With DFT-PBEsol, we obtain for AsCoZr (F-43m) (ε_biax = -2.4% in the (001) plane) (remark: without LO-TO splitting) an ω_max(Γ) of 277 cm-1.

With HISS, we obtain for neutral B in an interstitial position in Be17Ta2 (R-3m) (supercell of 38 atoms) a mean density of states in a window of roughly ±0.4 eV centred on E_F of 0.134 states/eV per atom.